G0W0 from r2SCAN, with spin-orbit coupling where it matters, at 300 K predicts that Bi$_{2}$Ca$_{3}$Te$_{6}$ [R$\bar{3}$m, #166] has a hole DOS effective mass (G0W0) of 1.46 m_e.